Na4TlI5 (Immm) by PET-MAD-S 1.6+D3(BJ) (machine-learned potential) -> ΔH<sub>f</sub> -1.52 eV per atom
monoclinic Ca<sub>2</sub>CoPt<sub>3</sub> (No. 12) by r2SCAN -> ΔH<sub>f</sub> -0.82 eV per atom
tetragonal B<sub>2</sub>Co<sub>5</sub>NiSc<sub>2</sub> (No. 127) by r2SCAN -> ΔH<sub>f</sub> -0.32 eV per atom
Ce2U2O7 (Fd-3m) by r²SCAN+U -> ΔH<sub>f</sub> -3.70 eV per atom
monoclinic AcCsGeS<sub>4</sub> (No. 11) by r²SCAN+rVV10 -> ΔH<sub>f</sub> -1.58 eV per atom
orthorhombic CdCu<sub>2</sub>S<sub>2</sub>Se<sub>2</sub>Zr (No. 42) by HSE06 -> ΔH<sub>f</sub> -0.85 eV per atom
monoclinic Bi<sub>3</sub>ClO<sub>4</sub> (No. 15) by HSEsol -> ΔH<sub>f</sub> -1.23 eV per atom
hexagonal HoMnO<sub>3</sub> (No. 185) by HSE06 -> ΔH<sub>f</sub> -2.89 eV per atom
AgCu3TiTe4 (P-43m) by r²SCANh -> ΔH<sub>f</sub> -0.40 eV per atom
rhombohedral SSe<sub>4</sub>SnZn<sub>4</sub> (No. 160) by HSE06 -> ΔH<sub>f</sub> -0.71 eV per atom
Cu2RuTe3 (Pm) by r²SCAN+rVV10 -> ΔH<sub>f</sub> -0.18 eV per atom
tetragonal AlSiW (No. 129) by r2SCAN -> ΔH<sub>f</sub> -0.20 eV per atom
B2 LaMg (No. 221) by r2SCAN -> ΔH<sub>f</sub> -0.13 eV per atom [experiment: formation enthalpy = -17.991 kJ/mol (298 K)]
NaAgSe (F-43m) by RPA@r²SCAN -> ΔH<sub>f</sub> -0.70 eV per atom
rhombohedral Ag2 Ce1 Cl6 Cs1 (R-3) by r²SCAN+U -> ΔH<sub>f</sub> -1.78 eV per atom
monoclinic AgCu<sub>2</sub>InO<sub>8</sub>P<sub>2</sub> (No. 12) by r2SCAN -> ΔH<sub>f</sub> -1.68 eV per atom